## orthorhombic CsSm2CuS4 (Cmcm)
HSE results
remark: 4f levels left out
calculated band gap: 1.8 eV

## rocksalt LiI
HSE06+D3 results
calculated band gap: 5.3 eV
experiment: band gap 6.1 eV (rock salt, mostly low-temperature values)

## rhombohedral ZnAl4Sb4S (R3m), on the lattice of ZnAl4As4S
GGA-PBEsol results
calculated band gap: 0.0 eV

## tetragonal NaMg2AlSe4 (I-42m), on the lattice of NaMg2AlS4
TASK results
calculated band gap: 4.7 eV